{"compound": "Na2MnScS4", "space_group": "P2/m, monoclinic", "method": "r²SCAN", "DOS at the Fermi level [per eV per atom]": 0.18}
{"compound": "ScHf2Ni4Ge4", "space_group": "Immm", "method": "r²SCAN", "Sc 3d PDOS at EF (states/eV/Sc atom)": 0.86, "Hf 5d PDOS at EF (states/eV/Hf atom)": 0.47, "Ni 3d PDOS at EF (states/eV/Ni atom)": 0.72, "Ge 4s PDOS at EF (states/eV/Ge atom)": 0.011, "Ge 4p PDOS at EF (states/eV/Ge atom)": 0.25}
{"compound": "Y4Al2O9", "space_group": "P21/c, monoclinic", "method": "r²SCAN", "mass per unit volume [g cm⁻³]": 4.51, "decomposition energy ΔEd (compound minus competing phases) [meV atom⁻¹]": 20, "cohesive energy Ec [eV atom⁻¹]": 6.98, "experiment": "density 4.497 g/cm³ (ceramic, 99.5% dense, spark plasma sintered at 1800 C, Archimedes)"}
{"compound": "RbGd2F7", "space_group": "Cmmm, orthorhombic", "method": "r²SCAN", "largest spin magnetic moment in an atom-centered sphere [μB]": 6.85}
{"compound": "K3CePu2O9", "space_group": "Cm, monoclinic", "method": "HSE", "theoretical bandgap energy [eV]": 2.16}
{"compound": "Pr6Fe13Ge", "space_group": "I4/mcm, tetragonal", "method": "r²SCAN", "dNN(Fe–Fe) [Å]": 2.43, "minimum praseodymium–iron bond distance d_min [Å]": 3.06, "minimum praseodymium–germanium bond distance d_min [Å]": 3.26}
{"compound": "mattagamite (CoTe2)", "method": "r2SCAN+D4", "mass per unit volume [g cm⁻³]": 7.88, "decomposition energy ΔEd (compound minus competing phases) [meV atom⁻¹]": -40, "total density of states (TDOS) at EF [per eV per atom]": 0.26, "experiment": "density 8 g/cm³ (marcasite, from X-ray cell)"}
{"compound": "SrNiF4", "space_group": "P21/c, monoclinic", "method": "r2SCAN+U and HSE06", "low-frequency dielectric constant": 8.2}
{"compound": "RhCu5Al6", "space_group": "Cmmm", "method": "r²SCAN", "bulk modulus [GPa]": 149}
{"compound": "Cs3Bi5Cu2S10", "space_group": "Pnnm, orthorhombic", "method": "r2SCAN+rVV10", "elastic stiffness constant C11 [GPa]": 63.4, "elastic stiffness constant C12 [GPa]": 18.9, "elastic stiffness constant C13 [GPa]": 30.8, "elastic stiffness constant C22 [GPa]": 48.3, "elastic stiffness constant C23 [GPa]": 17.3, "elastic stiffness constant C33 [GPa]": 84.1}
{"compound": "BaRh4O8", "space_group": "R-3m, rhombohedral", "system": "O-site S (SO) (site 1 of 2), substituted fraction x = 1/16", "method": "SevenNet-l3i5 (machine-learned potential)", "ΔE_sub [eV]": 1.48}
{"compound": "CuZnRhF6", "space_group": "P42nm, tetragonal", "method": "r²SCAN", "principal EFG component Vzz at the Cu site [×10²¹ V/m²]": -1.81, "EFG asymmetry parameter η at the Cu site": 0.99, "magnitude of e²qQ/h at the Cu site [MHz]": 9.62, "highest pure quadrupole resonance frequency of copper [MHz]": 5.54, "principal EFG component Vzz at the Zn site [×10²¹ V/m²]": 2.18, "EFG asymmetry parameter η at the Zn site": 0.45}
{"compound": "Ba2ZnAl", "space_group": "Imm2, orthorhombic", "method": "optB88-vdW", "heat of formation [eV atom⁻¹]": -0.26}
{"compound": "Cd3ZnS3Te", "space_group": "Pm, monoclinic", "system": "(010) plane strained biaxially by -0.5%", "method": "DFT-LDA", "elastic strain energy [meV atom⁻¹]": 0.339, "mean biaxial stress (tension positive) [GPa]": -0.443}
{"compound": "wolframite-type MgWO4", "space_group": "P2/c, monoclinic", "system": "interstitial H atom (H_i)", "method": "r2SCAN with HSE06 band edges", "remark": "further charges may be stable", "number of unpaired electrons in the +1 charge state": 0.00, "number of unpaired electrons in the 0 charge state": 1}
{"compound": "V6FeCo", "space_group": "P4/mmm", "method": "r²SCAN", "elastic stiffness constant C11 [GPa]": 266, "elastic stiffness constant C12 [GPa]": 144, "elastic stiffness constant C13 [GPa]": 82.2, "elastic stiffness constant C33 [GPa]": 306, "elastic stiffness constant C44 [GPa]": 60.0, "elastic stiffness constant C66 [GPa]": 110}
{"compound": "T′-La2CuO4", "space_group": "I4/mmm, tetragonal", "method": "r2SCAN+rVV10", "largest site-resolved magnetic moment [μB]": 0.48, "spontaneous magnetization [T]": 0.00, "ferromagnetic stabilization energy relative to the lowest competing magnetic order [meV per magnetic atom]": -41, "experiment": "La2CuO4 (Cmce): ordered moment 0.5 μB (for Cu, approximate)"}
{"compound": "PrIrIn2", "space_group": "Cmcm", "method": "r²SCAN", "mass per unit volume [g cm⁻³]": 10.15, "decomposition energy ΔEd (compound minus competing phases) [meV atom⁻¹]": -13, "total density of states (TDOS) at EF [per eV per atom]": 0.60}
{"compound": "Zr3SnO8", "space_group": "I-42m, tetragonal", "method": "r²SCAN", "ion-clamped dielectric constant": 4.94, "ionic contribution to the dielectric constant": 60.4, "n": 2.22, "Δn": 0.107, "below-gap reflectance": 0.144, "electronic dipole polarizability [Å³ per formula unit]": 18.5}
{"compound": "Tl2SnS3", "space_group": "C2/m, monoclinic", "method": "rVV10", "heat of formation [eV atom⁻¹]": -0.44}
{"compound": "Ce6CoBr10", "space_group": "P-1", "method": "r2SCAN+rVV10", "average volume per atom [Å3/atom]": 33.3}
{"compound": "Ca2RhIrZn", "space_group": "Imm2, orthorhombic", "method": "r²SCAN", "⟨V_Bader⟩(Ca) [Å³]": 13.9, "⟨V_Bader⟩(Rh) [Å³]": 26.1, "⟨V_Bader⟩(Ir) [Å³]": 29.3, "⟨V_Bader⟩(Zn) [Å³]": 18.4}
{"compound": "C4H12AlF5N10", "space_group": "Fdd2, orthorhombic", "method": "r2SCAN+rVV10", "principal EFG component Vzz at the Al site [×10²¹ V/m²]": 1.52, "EFG asymmetry parameter η at the Al site": 0.65, "magnitude of e²qQ/h at the Al site [MHz]": 5.40, "highest pure quadrupole resonance frequency of aluminum [MHz]": 1.51}
{"compound": "Ta2Te9", "space_group": "P-1, triclinic", "method": "r2SCAN+rVV10", "largest principal value of the r2SCAN BTE lattice thermal conductivity tensor at 300 K [W/m-K]": 1.88}